B$_{24.2}$Ca$_{16.5}$Al$_{2.6}$O$_{56.7}$ glass by r2SCAN+rVV10 (remark: a learned potential made the glass; this method failed its lab check; its conductivities tend to be low) → harmonic Allen-Feldman heat conductivity at 300 K 0.751 W/(m K), thermal diffusivity α at 300 K 0.344 mm²/s
BaSi$_7$N$_{10}$ (Pc, #7), at 600 K by DFT (r2SCAN) → lattice thermal conductivity along the a axis within a single 100 nm grain 3.1 W/(m K), κ$_L$ along b in a single 100 nm grain 3.2 W/(m K), κ$_L$ along c in a single 100 nm grain 4.5 W/(m K)
KRhBr4 (C2/c) by r2SCAN+rVV10 → energy above the hull (EAH) 59 meV per atom, cohesive energy 3.09 eV atom⁻¹, density ρ 4.12 g/cc
Sc$_2$WMo (P4mm, #99) by DFT (LDA) → formation energy from the elements 0.03 eV atom⁻¹
Bi$_2$S$_3$ (C2/m, #12) by HSE06 + SOC → Seebeck coefficient along the most conductive principal axis at 300 K without doping -916 μV/K, Seebeck coefficient along the most conductive principal axis at 600 K without doping -561 μV/K, Seebeck coefficient along the most conductive principal axis at 900 K without doping -419 μV/K, Seebeck coeff. (intrinsic, 2nd most conductive direction, 300 K) 358 μV/K, Seebeck coeff. (intrinsic, 2nd most conductive direction, 600 K) -249 μV/K, Seebeck coeff. (intrinsic, 2nd most conductive direction, 900 K) -160 μV/K
AuSbSe (C2/c, #15) by r2SCAN+rVV10 → energy above the hull (EAH) 1 meV per atom, cohesive energy 3.27 eV atom⁻¹, density ρ 8.97 g/cc, formation energy per atom including spin-orbit coupling -0.167 eV atom⁻¹
Sr3AlAs3 (Cmce), electrons by r2SCAN + SOC → thermoelectric power (TEP) at 600 K with doping of 1e+18 per cubic centimetre -523 μV/K, thermoelectric power (TEP) at 600 K with doping of 1e+19 per cubic centimetre -327 μV/K, thermoelectric power (TEP) at 600 K with doping of 1e+20 per cubic centimetre -156 μV/K, thermoelectric power (TEP) at 600 K with doping of 1e+21 per cubic centimetre -61 μV/K
BeCdSe$_2$ (Pmn2$_1$, #31) by TASK → conduction-band effective mass 0.23 m₀
ZrFe$_5$B$_2$ (Immm, #71) by r2SCAN + SOC → anisotropy constant K 0.27 MJ/m³, magnetocrystalline energy 0.030 meV per magnetic atom, anisotropy field 0.48 T, magnetic hardness parameter κ 0.41, theoretical maximum energy product 359 kJ/m³, spin contribution to the magnetization 1.42 T
KSrBi (Pnma, #62) by r2SCAN+rVV10 → bulk elastic modulus 20 GPa
Li4CrNbW2O12 (P1) by hybrid DFT (HSE06) → theoretical band gap 3.34 eV
Pt$_3$Sb$_2$ (P$\bar{3}$m1, #164) by DFT (r2SCAN) → unscreened Drude ħω_p 5.89 eV, minimum unscreened ħω_p over polarizations 5.32 eV, ħω of the lowest plasmon 13.90 eV, Q$_{LSP}$ (−ε′/ε″) at 633 nm 0.48, solar absorptance α$_s$ (opaque) 34 %, light transmittance τ$_v$ of a 10 nm layer 28 %
InAlPSb (P222$_1$, #17) by hybrid DFT (HSE06) → theoretical band gap 0.95 eV
monoclinic CaPdSe2O6 (C2/c) by SevenNet-l3i5 (machine-learned potential) → isotropic shear modulus μ (Hill approximation) 19.56 GPa, Young's modulus E in the Hill approximation 51.27 GPa, polycrystalline Poisson's ratio ν (Hill average) 0.311, longitudinal wave velocity of the polycrystalline aggregate 4.018 km s⁻¹, polycrystalline shear wave velocity 2.105 km s⁻¹, θ$_D$ from elastic constants 283.8 K
UPdPt$_6$ (P4/mmm, #123) by DFT (r2SCAN) → absolute value of the spin moment μ$_S$ at the U site (SOC included) 0.39 Bohr magnetons
Ba$_2$ReH$_7$ (Cm, #8), +1.6% biaxial strain in the (001) plane by DFT (r2SCAN) → d$_{max}$ from Re to its first coordination shell 1.792 angstrom, lattice strain Δd/d$_0$ of the (001) planes -1.198 %
Sb$_4$O$_2$S$_2$TeSe (Cm, #8), -1% uniaxial strain along [010] by r2SCAN+D3(BJ) → a-axis length 11.54 angstrom, b-axis lattice constant 4.060 angstrom, unit-cell edge length c 10.43 angstrom, density ρ 5.532 g/cc, mean NN distance 2.332 angstrom, minimum first-shell distance around S 2.430 angstrom
SnP$_3$ (R$\bar{3}$m, #166) by r2SCAN + SOC (remark: The undoped crystal's own electrons and holes change the coefficient by 10 μV/K or more up to 10²¹ per cm³ at 300 K, up to 10²¹ at 600 K and up to 10²¹ at 900 K, and the second set's often at heavier doping and lower temperature too. Those values hang on the overlap, and on giving electrons and holes the same relaxation time. r2SCAN can close a real gap. HSE06 gives these bands no gap) → intrinsic σ/τ at 300 K 280 ×10¹⁸ per Ω m s, intrinsic σ/τ at 600 K 270 ×10¹⁸ per Ω m s, intrinsic σ/τ at 900 K 270 ×10¹⁸ per Ω m s
Hg$_2$InAlCl$_4$ (Cm, #8) by DFT-PBEsol → theoretical largest energy gap near the Fermi level 0.964 eV, theoretical energy of the lowest unoccupied state relative to the highest occupied state 0.964 eV
Ti2Nb3Ru5 (C2/m), (100) surface, 12.9 Å film by DFT (r2SCAN) → γ$_{surf}$ 2.52 J/m²
SbNbO$_4$ (Cmc2$_1$, #36), +0.8% biaxial strain in the (001) plane by PET-MAD-S 1.6+D3(BJ) (machine-learned potential) → lowest optical-branch frequency at the BZ center (negative for an imaginary mode) 46.81 1/cm
antipovite (Cu$_5$O$_2$(PO$_4$)$_2$) by DFT (r2SCAN) (remark: without LO-TO splitting) → maximum zone-center phonon frequency (no LO-TO splitting) 1131 1/cm
LiBaTeF (P4/nmm, #129) by PET-MAD-S 1.6+D3(BJ) (machine-learned potential) (remark: without LO-TO splitting) → maximum zone-center phonon frequency (no LO-TO splitting) 377 1/cm
InAl$_3$P$_4$ (I$\bar{4}$2m, #121) by DFT (r2SCAN) → cell volume per atom 21.7 Å³ per atom